DFT results

Q: What does HSE06 give for Ag2ZnGeSe4 in I-42m?
A: The calculated band gap is 0.82 eV.

Q: What does r²SCAN+rVV10 give for Na3WSb3Te2O18 in P3?
A: The energy of formation is -1.66 eV/atom.

Task: estimate the r2SCAN result for LaBiO2Te in I4mm.
Answer: r2SCAN gap without the coupling 1.15 eV

Task: estimate the r²SCAN+rVV10 result for Ba4Mg3Al5 in P6_3/mmc (remark: with most of the surface rearranged).
Answer: elongation of the equilibrium shape 1.02, flatness of the equilibrium shape 1, share of the equilibrium shape on its main form of face 22 %, mean surface energy of the equilibrium shape 0.71 J/m², formation energy of a 5 nm particle -0.052 eV per atom and sphericity of the equilibrium shape 0.98

Q: What does r2SCAN give for Ta2Nb5 in R-3m?
A: The plasma frequency is 7.65 eV, the rms Fermi velocity is 5.52 ×10⁵ m/s, the resistivity times mean free path is 5.02 ×10⁻¹⁶ Ω m², the lowest plasma frequency is 7.65 eV, the highest plasma frequency is 7.66 eV and the resistivity times mean free path along best axis is 5.01 ×10⁻¹⁶ Ω m².

Task: estimate the r2SCAN result for Zr3Co2Si7 in P2/m.
Answer: field gradient Vzz (Co) -1.65 ×10²¹ V/m², field gradient's asymmetry (Co) 0.35, quadrupole coupling size (Co) 16.7 MHz and highest NQR line (Co) 3.54 MHz

Task: estimate the r2SCAN result for SmNi2As2 in I4/mmm.
Answer: states at the Fermi level per eV per atom of its element (Sm 5d) 0.36, states at the Fermi level per eV per atom of its element (Ni 3d) 0.41, states at the Fermi level per eV per atom of its element (As 4s) 0.024 and states at the Fermi level per eV per atom of its element (As 4p) 0.20

Q: What does r2SCAN give for Ga2GeO5 in Pnnm (evaluated at temperature T = 300 K)?
A: The median free path (heat carriers) is 11 nm, the median speed (heat carriers) is 3.1 km/s and the median lifetime (heat carriers) is 3.0 ps.

Q: What does r²SCAN+rVV10 with HSE06 band edges give for AuSn (0001) (P6_3/mmc)/ZrO2 (111) (Fm-3m) (remark: this method failed a lab check: a barrier's change between two metals on one substrate)?
A: The electron barrier is 0.795 eV and the hole barrier is 4.20 eV.

Q: What does r²SCAN+rVV10 give for C16H12N2O4S in P-1?
A: The mean Bader charge (C) is 0.27 e, the mean Bader charge (H) is 0.16 e, the mean Bader charge (O) is -1.22 e, the mean Bader charge (N) is -0.90 e and the mean Bader charge (S) is 0.32 e.

Task: estimate the r2SCAN result for polar orthorhombic hafnium oxide in Pca2_1.
Answer: lowest optical phonon at the zone centre (negative if imaginary) 122.0 cm⁻¹, mean lattice thermal conductivity at 300 K 11.53 W/(m K) and mean lattice thermal conductivity at 300 K with a single isotope of each element 11.57 W/(m K)
In the lab, HfO2 (monoclinic, P21/c) shows a thermal conductivity of 1.14 W/(m K).

Q: What does r2SCAN give for CuSn4S8 in F-43m?
A: The volume is 22.2 Å³/atom.

Task: estimate the r2SCAN result for ScRhIrSn in I-4m2.
Answer: elastic constant (C11) 285 GPa, elastic constant (C12) 133 GPa, elastic constant (C13) 141 GPa, elastic constant (C33) 280 GPa, elastic constant (C44) 98.2 GPa and elastic constant (C66) 128 GPa

Task: estimate the HSE06 result for AgPd2O3 in P-3m1.
Answer: calculated band gap 1.06 eV

Task: estimate the r²SCAN with hybrid band edges result for the 4H-SiC/amorphous Mg0.7P0.3O1.45 interface (remark: a learned potential made the glass).
Answer: hole barrier 2.89 eV

Q: What does r²SCAN+rVV10 give for the Pd4S (100) (P-42_1c)/Cu (110) (Fm-3m) interface, lattice match 2?
A: The work of separation is 3.56 J/m², the shortest distance across is 2.43 Å and the contact potential is 0.214 eV.